BaSbTeO6 (space group P312), Mössbauer hyperfine parameters of 121Sb
functional: r²SCAN
isomer shift against InSb (Sb): 7.29 mm/s
quadrupole coupling (Sb): -1.34 mm/s
field gradient Vzz (Sb): 3.06 ×10²¹ V/m²
field gradient's asymmetry (Sb): 0.00

SmMnSbO (space group P4/nmm), Mössbauer hyperfine parameters of 121Sb
functional: r²SCAN
isomer shift against InSb (Sb): 1.26 mm/s
quadrupole coupling (Sb): 1.53 mm/s
field gradient Vzz (Sb): -3.49 ×10²¹ V/m²
field gradient's asymmetry (Sb): 0.00